Computed values

When HAlO2 in Pmn21 is calculated with r2SCAN, the volume of the conventional unit cell is 56.11 Å³ and the number of atoms in the cell is 8.
We ran PBEsol on TaRuAu in I4mm and found that its volume of the conventional unit cell (Z = 2) is 96.28 Å³.
We ran MACE-MPA-0 (machine-learned potential) on sidorenkite (Na3MnCPO7) and found that its volume of the conventional unit cell is 326.5 Å³, its number of atoms in the cell is 26 and its volume per atom is 12.56 Å³.
We ran r2SCAN on HfTi2SiO8 in Pmmn and found that its volume of the conventional unit cell is 245.8 Å³ and its number of formula units Z is 2.
We ran PBEsol on Ba2AuIn3 in Cm and found that its volume of the conventional unit cell is 355.6 Å³, its number of formula units Z is 2 and its volume per atom is 29.63 Å³.
We ran SevenNet-l3i5 (machine-learned potential) on 4H-Ag in P63/mmc and found that its volume of the conventional unit cell is 72.25 Å³ and its number of atoms in the cell is 4.
We ran r2SCAN+SOC on LaAuGa2Al4 in P4/mmm and found that its volume of the conventional unit cell (8 atoms) is 154.6 Å³ and its volume per atom is 19.33 Å³.
When Ga2SnO3 in P2_1/m is calculated with r2SCAN+rVV10, the volume of the conventional unit cell is 175.0 Å³ and the number of atoms in the cell is 12.
We ran PBE on Cd2SSe in P-4m2 and found that its volume of the conventional unit cell (4 atoms) is 111.6 Å³.
When Al3Ga3As2Sb4 in C222 is calculated with SevenNet-l3i5 (machine-learned potential), the volume of the conventional unit cell is 540.1 Å³, the number of formula units Z is 2 and the volume per atom is 22.51 Å³.
We ran PET-OMat-S (machine-learned potential) on Si3CGe2 in P3m1 and found that its volume of the conventional unit cell (6 atoms) is 106.4 Å³.
We ran r2SCAN on Sr2ZnMoO6 in P21/c and found that its volume of the conventional unit cell is 248.6 Å³ and its number of atoms in the cell is 20.